Compound	Symmetry	Case	Functional	Binding energy Eb of one inserted Cl atom [eV]	Volume occupied by a single inserted Cl atom [Å³]	Change in the cell's net magnetic moment due to a single chlorine interstitial [μ_B]
HfTaC	Pnma	interstitial Cl (Clᵢ)	r2SCAN	-1.36	12.2	0.00